{"formula": "HgAsBr", "sg": "P21/m", "xc": "r2SCAN + spin-orbit coupling", "r2SCAN gap with the coupling [eV]": 1.44}
{"formula": "amorphous Si0.63Sr0.21K0.16O1.55", "xc": "r2SCAN+rVV10", "remark": "a learned potential made the glass", "density [g/cm³]": 2.85}